{"compound": "SrMgVN3", "space_group": "C2/c", "method": "DFT-r2SCAN", "density [g/cc]": 4.57, "signed distance to the hull of all other phases (positive above) [meV atom⁻¹]": 87, "cohesive energy per atom [eV/atom]": 4.93}
{"compound": "NaRuO₃", "space_group": "No. 204", "method": "DFT-r2SCAN", "density [g/cc]": 5.30, "cohesive energy per atom [eV/atom]": 4.54}
{"compound": "layered perovskite Na₂Eu₂Ti₃O₁₀", "method": "DFT-r2SCAN", "density [g/cc]": 5.26, "signed distance to the hull of all other phases (positive above) [meV atom⁻¹]": 49, "cohesive energy per atom [eV/atom]": 5.94, "density of states at the Fermi energy [per eV per atom]": 0.36}
{"compound": "U₂Ir₃Si₅", "space_group": "No. 72", "method": "DFT-r2SCAN", "density [g/cc]": 11.81, "signed distance to the hull of all other phases (positive above) [meV atom⁻¹]": -28, "cohesive energy per atom [eV/atom]": 6.42, "density of states at the Fermi energy [per eV per atom]": 0.53}